DFT results

FeNi2AuN (P4/mmm, No. 123) by r²SCAN → net magnetic moment 0.00 μB per formula unit
Zn3Fe2(SeO3)6 (P21/c, No. 14) by r2SCAN+U → net magnetic moment 0.00 μB per formula unit
La5AcIn2 (P4/mmm, No. 123) by GGA-PBEsol → net magnetic moment 0.00 μB per formula unit
Na2Se (P-62m, No. 189) by r2SCAN+rVV10 → net magnetic moment 0.00 μB per formula unit
TmSc2O4I (P4/mmm, No. 123) by HSE (remark: another spin order may be lower) → net magnetic moment 2.0 μB per formula unit
Ti2Fe2Rh2InGa (P-4m2) by r²SCAN → net magnetic moment 0.00 μB per formula unit
Cs3Rb3In6Sb4Te8 (P-1) by r2SCAN+rVV10 → net magnetic moment 0.00 μB per formula unit
Co3Ga2Al2 (R-3m, No. 166) by r²SCAN → net magnetic moment 0.00 μB per formula unit
HfVO4 (I-4m2, No. 119) by PBEsol+SOC (remark: another spin order may be lower) → net magnetic moment 0.99 μB per formula unit
GdO2 (C2/m, No. 12) by r2SCAN+rVV10 → net magnetic moment 0.00 μB per formula unit
NaAu4In4 (I422, No. 97) by r²SCAN → net magnetic moment 0.00 μB per formula unit
CaTi2O4 (Cmcm, No. 63) by GGA-PBEsol → net magnetic moment 0.00 μB per formula unit
BeIF (C2221, No. 20) by HSE06+D3 → net magnetic moment 0.00 μB per formula unit
KCeNi2P2 (P-3m1, No. 164) by r²SCAN → net magnetic moment 0.00 μB per formula unit
Ba2LuGaSnO3 (P4/nmm, No. 129) by r²SCAN → net magnetic moment 0.00 μB per formula unit
Ag2TeSe (Cm, No. 8) by r2SCAN+rVV10 → net magnetic moment 0.00 μB per formula unit
Ti3MoN5 (P-1) by r²SCAN → net magnetic moment 0.00 μB per formula unit
SrPb3Se4 (Pm-3m, No. 221) by r2SCAN+rVV10 → net magnetic moment 0.00 μB per formula unit
CsHgI3 (P4/mbm, No. 127) by r2SCAN+rVV10 → net magnetic moment 0.00 μB per formula unit
HgAl2Te4 (P21/m) by r2SCAN+rVV10 → net magnetic moment 0.00 μB per formula unit
BaTi2O5 (C2, No. 5) by r²SCAN → net magnetic moment 0.00 μB per formula unit
H4CuO2F2 (C2/m, No. 12) by PBEsol+SOC (remark: other calculations of this phase find no net moment) → net magnetic moment 1.00 μB per formula unit
Ce2Br5 (P21/m, No. 11) by GGA-PBEsol → net magnetic moment 3.00 μB per formula unit
Hf7Ti(CN2)4N8 (P3m1, No. 156) by r2SCANh → net magnetic moment 0.00 μB per formula unit
Sc5HfRh4 (P4/mmm) by r²SCAN → net magnetic moment 0.00 μB per formula unit
CrMo2Fe6Si3 (Immm, No. 71) by DFT-LDA (remark: another spin order may be lower) → net magnetic moment 5.37 μB per formula unit
NbNi4P2 (P42/mnm, No. 136) by r²SCAN → net magnetic moment 0.00 μB per formula unit
CrNi2Ir (I4/mmm, No. 139) by r²SCAN (remark: the magnetic order is undecided) → net magnetic moment 2.7 μB per formula unit
Na7CuTe2O10 (P-1) by r²SCAN → net magnetic moment 0.00 μB per formula unit
Nb4W2CoNi (R-3m, No. 166) by r²SCAN (remark: another spin order may be lower) → net magnetic moment 2.65 μB per formula unit
LiBeGa4SbAs4 (I-4, No. 82) by HSEsol → net magnetic moment 0.00 μB per formula unit
Pt3Ni2Cd (P4/mmm) by MS0 (remark: another spin order may be lower) → net magnetic moment 2.87 μB per formula unit